Simulation summary

At the r2SCAN+D3(BJ) level, a 2D slab of LiO2Cl (space group P42/ncm) (thickness of 3 layers) shows a cleavage energy of 0.35 J/m². According to rVV10, a 2D slab of Ta2Te3 (space group P21/m) (1L) has a cleavage energy of 0.45 J/m². At the rev-vdW-DF2 level, a 2D slab of Sn2S3Se (space group C2/m) (thickness of 2 layers) shows a cleavage energy of 0.29 J/m². At the HSE06+D3 level, a sheet of ZrS2I2 (space group P-1) (2 layers) shows a cleavage energy of 0.16 J/m².